Simulation summary

HSE06 run on Co2PaO6 (P-31m) finished: computed bandgap = 2.22 eV
r²SCAN+rVV10 run on C₉H₁₁Cd₂NO₁₃(100) (P1̄), outermost layer H (out of H₂O₂), subsurface half a layer of H, HO₂ (out of H₂O₂) and 2 O finished: directionally averaged tensile surface stress = 0.3 N/m
r²SCAN+rVV10 with HSE06 band edges run on Fm-3m AgBr(100) on Imma SiB3(010) finished: band offset VBM(AgBr) − VBM(SiB₃) = -0.151 eV, band offset CBM(AgBr) − CBM(SiB₃) = -0.396 eV
r²SCAN+rVV10 run on C₁₃H₁₅N₃O₃ (Cc) finished: average electron effective mass = 7.90 mₑ